Simulation summary

Task: estimate the GGA-PBEsol result for rhombohedral Ga₅PAsSb₃ (R3m) (+0.8% biaxial strain in the (10-10) plane).
Answer: lowest optical phonon at the zone centre (negative if imaginary) 34.62 cm⁻¹

Task: estimate the GGA-PBEsol result for rhombohedral RuCuAl₂ (R3m).
Answer: lowest optical phonon at the zone centre (negative if imaginary) 100.2 cm⁻¹, resistivity from phonons at 300 K (in the basal plane) 30.20 μΩ cm, resistivity from phonons at 300 K (along c) 16.41 μΩ cm, electron-phonon coupling constant λ 0.607 and electrons' mean free path at 300 K 4.542 nm

Task: estimate the HSE result for ScRh2NiB (P4/mmm) (+3% biaxial strain in the (110) plane).
Answer: lowest optical phonon at the zone centre (negative if imaginary) 114.3 cm⁻¹

Experimentally, unstrained Sc2Si2O7 (thortveitite, C2/m) has a refractive index of 1.793 (single crystal, at 589 nm, middle principal value).
Q: What does r²SCAN+D3(BJ)-ATM give for thortveitite-type Sc₂Si₂O₇ (-1.5% biaxial strain in the (100) plane)?
A: The lowest optical phonon at the zone centre (negative if imaginary) is 136.5 cm⁻¹, the mean electronic relative permittivity is 3.347 and the long-wavelength refractive index (mean over directions) is 1.829.

Q: What does WC give for wurtzite GaN (P6₃mc)?
A: The lowest optical phonon at the zone centre (negative if imaginary) is 137.1 cm⁻¹.

Task: estimate the HSE06+D3(BJ) result for trigonal TiSnPtTe₆ (P3m1).
Answer: lowest optical phonon at the zone centre (negative if imaginary) 28.87 cm⁻¹

Task: estimate the MACE-MPA-0 (machine-learned potential) result for tetragonal Sn₂Ge₂SSe₃ (I4/mmm).
Answer: lowest optical phonon at the zone centre (negative if imaginary) -112.5 cm⁻¹

Task: estimate the r²SCAN result for orthorhombic LaAuOS (Cmme).
Answer: lowest optical phonon at the zone centre (negative if imaginary) 40.84 cm⁻¹, mean lattice thermal conductivity at 300 K 4.083 W/(m K) and mean lattice thermal conductivity at 300 K with a single isotope of each element 4.087 W/(m K)

Q: What does GGA-PBEsol give for orthorhombic Zn₃TeS₂ (I2₁2₁2₁) (+2% biaxial strain in the (001) plane)?
A: The lowest optical phonon at the zone centre (negative if imaginary) is 47.17 cm⁻¹.

Q: What does r²SCAN give for CoPSe (Pmn21)?
A: The lowest optical phonon at the zone centre (negative if imaginary) is 160.3 cm⁻¹.

Task: estimate the MACE-MPA-0 (machine-learned potential) result for monoclinic Nb₂Ta (C2/m) (+0.5% uniaxial strain along [100]).
Answer: lowest optical phonon at the zone centre (negative if imaginary) 138.1 cm⁻¹

Q: What does GGA-PBEsol give for rhombohedral Ga₇P₃As₃Sb (R3m)?
A: The lowest optical phonon at the zone centre (negative if imaginary) is 33.23 cm⁻¹, the mean lattice thermal conductivity at 300 K is 18.47 W/(m K), the lattice thermal conductivity across the c axis at 300 K is 21.67 W/(m K), the lattice thermal conductivity along the c axis at 300 K is 12.06 W/(m K) and the mean lattice thermal conductivity at 300 K with a single isotope of each element is 18.89 W/(m K).